orthorhombic ZnSiN2 (Pna21) was studied in r2SCAN+rVV10, where its cell volume V equals 163.5 Å³, its number of formula units Z equals 4 and its volume per atom equals 10.22 Å³.
fergusonite NbO4Y (No. 15) was studied in DFT (PBEsol), where its cell volume (24 atoms) equals 289.6 Å³.
Within PET-OMAD-S (machine-learned potential), ordered AlP0.25As0.75 (No. 121) is found to have a conventional cell volume (16 atoms) of 355.9 Å³.
Within r2SCAN meta-GGA, CuO (I41/acd) is found to have a unit cell volume (32 atoms) of 311.0 Å³ and a volume per atom of 9.720 Å³.
L12 Al3Ti was studied in DFT (PBEsol), where its cell volume V equals 61.72 Å³ and its number of formula units Z equals 1.
CaGeLi2O4 (No. 121) was studied in MACE-MPA-0 (machine-learned potential), where its volume of the unit cell equals 182.7 Å³ and its number of formula units Z equals 2.
Within DFT (PBEsol), cubic HfO2 is found to have a unit cell volume of 126.5 Å³, a number of formula units Z of 4 and a volume per atom of 10.54 Å³.
the La-Mg-Sc compound La3Mg4Sc (No. 123) was studied in SevenNet-l3i5 (machine-learned potential), where its unit cell volume (Z = 1) equals 234.5 Å³.
BrCl5Cs2PbSn (No. 107) was studied in PET-MAD-S 1.6 (machine-learned potential), where its unit-cell volume equals 726.6 Å³, its number of formula units Z equals 2 and its volume per atom equals 36.33 Å³.
Hf4VC5 (R-3m) was studied in DFT (PBEsol), where its cell volume V (hexagonal axes) equals 345.2 Å³ and its number of atoms in the cell equals 30.
Fe9Se8 (iron selenide) (No. 225) was studied in DFT (PBEsol) (remark: doubtful), where its unit cell volume equals 1107 Å³ and its number of atoms in the cell equals 68.
Within Stillinger-Weber (force field), CdHgZnS3 (cadmium mercury zinc sulfide) (No. 4) is found to have a cell volume (12 atoms) of 277.6 Å³.